At the PBEsol level, tetragonal SrSnTe2 (space group P4/mmm, #123) shows a volume of the unit cell of 135.7 Å³ and a number of formula units Z of 1. According to PBE, B2 WMo (space group Pm-3m, #221) has a unit cell volume of 31.83 Å³ and a number of formula units Z of 1. According to r²SCAN, LiTiRhGe (space group F-43m) has a unit cell volume (Z = 4) of 218.0 Å³. At the PBEsol level, Ti4Nb4Ir (space group I4/mmm) shows a volume of the conventional unit cell (Z = 2) of 294.8 Å³.